Calculated properties

Ti2Nb4Si3C3 (C2/c)
functional: r2SCAN meta-GGA
mean Bader basin volume (Ti): 8.9 Å³
mean Bader basin volume (Nb): 12.9 Å³
mean Bader basin volume (Si): 19.0 Å³
mean Bader basin volume (C): 11.7 Å³

amorphous SiBBaOxNy (Si:B:Ba = 51:29:20, O:N = 79:21)
functional: r²SCAN+rVV10
remark: a learned potential made the glass
Cahill-Pohl minimum thermal conductivity at 300 K: 0.83 W/(m K)
Cahill-Pohl minimum thermal conductivity at high temperature: 0.90 W/(m K)
longitudinal speed of sound: 4.61 km/s
transverse speed of sound: 2.49 km/s

Ba3WN4 (Pmn21)
functional: r2SCAN meta-GGA
nearest neighbours (W–N): 1.87 Å
nearest neighbours (Ba–N): 2.53 Å

Na2HfCl2Br4 (C2/m)
functional: GGA-PBEsol
remark: without LO-TO splitting
top optical phonon: 287 cm⁻¹

Rb2PdH6 (Fm-3m), +1.6% strain applied along the [110] axis
functional: HSE06+BSE
energy of the lowest bright exciton: 3.824 eV
refractive index at 589 nm with excitons: 1.968

SrPd2In (P63/mmc)
functional: r2SCAN meta-GGA
volume: 23.7 Å³ per atom

Ni2HfGe (Cmcm)
functional: HSE06 hybrid DFT
calculated band gap: 0.00 eV

stannite Cu2ZnGeS4 (I-42m), +1.5% shear strain between [001] and [100]
functional: HSE06 hybrid DFT
onset of strong absorption (10 per μm): 2.537 eV
reflectance at 589 nm: 24.69 %
refractive index at 589 nm: 2.963
extinction coefficient at 589 nm: 0.178
refractive index at 193 nm: 2.616
extinction coefficient at 193 nm: 1.439
measured: unstrained Cu2ZnGeS4 (phase not stated): refractive index 2.65 (at 886 nm, at photon energy 1.4 eV)

Ba3Mg2Zn4 (C2/m)
functional: r2SCAN meta-GGA
energy of formation: -0.13 eV per atom

polar orthorhombic HfO2 (Pca2_1), F_O–La_Hf
functional: r2SCAN meta-GGA
lowest energy found relative to the nearest pair (charge 0, 3.26 Å apart): 0.31 eV
lowest energy found relative to the nearest pair (charge 0, 3.52 Å apart): 0.17 eV
lowest energy found relative to the nearest pair (charge 0, 4.02 Å apart): 0.18 eV
lowest energy found relative to the nearest pair (charge 0, 4.34 Å apart): 0.04 eV
lowest energy found relative to the nearest pair (charge 0, 4.46 Å apart): 0.17 eV
lowest energy found relative to the nearest pair (charge 0, 4.75 Å apart): 0.16 eV

AgIn5 (P4/mmm), (100) surface
functional: r2SCAN meta-GGA
remark: perhaps lowered by a distortion
surface energy: 0.41 J/m²

Sr2Sc2O5 (C2/m)
functional: r2SCAN meta-GGA
mean electron mass: 0.93 electron masses

NiBi3 (Pnma)
functional: r²SCAN+rVV10
volume: 26.1 Å³ per atom

TiCoMo (Imma)
functional: PET-OMat-S (machine-learned potential)
remark: without LO-TO splitting
top optical phonon: 335 cm⁻¹

Ba4N2Cl (R-3m)
functional: r²SCAN+rVV10
nearest neighbours (Ba–N): 2.75 Å
nearest neighbours (Ba–Cl): 3.29 Å

skutterudite CoSb3, holes in the valence band
functional: r²SCAN + SOC
remark: The undoped crystal's own electrons and holes change the coefficient by 10 μV/K or more up to 10¹⁸ per cm³ at 600 K and up to 10¹⁹ at 900 K, and the second set's often at heavier doping and lower temperature too. Those values hang on the gap, and on giving electrons and holes the same relaxation time. HSE06 gives these bands a gap of 0.65 eV
Seebeck coefficient at 900 K (doping 1e+18 per cm³): 138 μV/K
Seebeck coefficient at 900 K (doping 1e+19 per cm³): 220 μV/K
Seebeck coefficient at 900 K (doping 1e+20 per cm³): 203 μV/K
Seebeck coefficient at 900 K (doping 1e+21 per cm³): 127 μV/K

TlSr2LaS4 (P2/m)
functional: r²SCAN+rVV10
energy above hull: 74 meV/atom
cohesive energy: 4.90 eV/atom
density: 4.85 g/cm³
formation energy with spin-orbit coupling: -2.033 eV/atom

TaWN (P4/nmm)
functional: r2SCAN meta-GGA
volume: 12.4 Å³ per atom

BiZnO3 (P-1)
functional: r2SCAN meta-GGA
bulk modulus: 104 GPa

AuIn2S3Cl (R-3m)
functional: r2SCAN meta-GGA
electron mass (in the ab plane): 0.092 m_e
electron mass (along c): 0.33 m_e

CoAl on AlAs(001)
functional: r2SCAN meta-GGA
interface energy: 1.31 J/m²

YGaH6 (R-3m), +2% (0001) biaxial strain
functional: HISS
lowest optical phonon at the zone centre (negative if imaginary): -718.6 cm⁻¹

Zn2Sn2As3N (C2), Al_Sn defect, assuming phase equilibrium with the bulk decomposition products
functional: r²SCAN with HSE06 band edges
formation energy with Fermi level in mid gap: 2.27 eV

C12H8N2O9P2VZn2 (P-1)
functional: r²SCAN+rVV10
Curie Weiss temperature: 0.52 K